tungsten triselenide (#129) / DFT-PBE (remark: doubtful: it relaxed to a cell whose proportions differ from the given one's by over 8%) / volume of the conventional unit cell 306.0 Å³ / number of atoms in the cell 8